Computed values

Calculations on MoNiRu2 (space group P4/mmm) with DFT-r2SCAN yield a width of the hyperbolic frequency range of 0.00 eV and an avg. Im ε_inter for λ from 800 to 2500 nm of 79.
With DFT-r2SCAN, we obtain for BaNiIrGe2 (space group I-4m2) a width of the hyperbolic frequency range of 0.00 eV and an avg. Im ε_inter for λ from 800 to 2500 nm of 25.
Calculations on Sr₂CaPd₄Bi₃ (space group #115) with r2SCAN+rVV10 yield a width of the hyperbolic frequency range of 0.00 eV and an avg. Im ε_inter for λ from 800 to 2500 nm of 26.
With DFT-r2SCAN, we obtain for Sc₅PtAl₄ (space group #123) a width of the hyperbolic frequency range of 0.00 eV and an avg. Im ε_inter for λ from 800 to 2500 nm of 27.
Calculations on CaPdSb₂ (space group #63) with r2SCAN+rVV10 yield a width of the hyperbolic frequency range of 0.00 eV and an avg. Im ε_inter for λ from 800 to 2500 nm of 22.
Calculations on CaAu2Zn2Ga (space group P-3m1) with DFT-r2SCAN yield a width of the hyperbolic frequency range of 0.00 eV and an avg. Im ε_inter for λ from 800 to 2500 nm of 33.
Calculations on La₃Pt₄Ga₂ (space group #12) with DFT-r2SCAN yield a width of the hyperbolic frequency range of 0.00 eV and an avg. Im ε_inter for λ from 800 to 2500 nm of 36.
With DFT-r2SCAN, we obtain for PtAuSb (space group #12) a width of the hyperbolic frequency range of 0.00 eV and an avg. Im ε_inter for λ from 800 to 2500 nm of 54.
With DFT-r2SCAN, we obtain for Ca₃Pd₈In (space group #160) a width of the hyperbolic frequency range of 0.00 eV and an avg. Im ε_inter for λ from 800 to 2500 nm of 50.
Calculations on Cu3Se2 (space group R3m) with DFT-r2SCAN yield a width of the hyperbolic frequency range of 0.00 eV and an avg. Im ε_inter for λ from 800 to 2500 nm of 7.8.
With DFT-r2SCAN, we obtain for MoRh₂Zn₂ (space group #65) a width of the hyperbolic frequency range of 0.00 eV and an avg. Im ε_inter for λ from 800 to 2500 nm of 44.
Calculations on HfNi₉Ge₂ (space group #123) with DFT-r2SCAN yield a width of the hyperbolic frequency range of 0.00 eV and an avg. Im ε_inter for λ from 800 to 2500 nm of 51.